formula, space group, method, remark, result
RuFe₂AlC, P4/mmm, DFT-r2SCAN, doubtful, volume of the conventional unit cell (5 atoms) 58.10 Å³
LiBF₄, I-4, DFT-r2SCAN, -, unit-cell volume 176.2 Å³; number of atoms in the cell 12